formula  symmetry  functional  remark  energy of decomposition with release of solid Br [eV per Br atom]
orthorhombic CsPbBr3  Pnma, #62  r2SCAN+rVV10  the crystal is unstable  1.62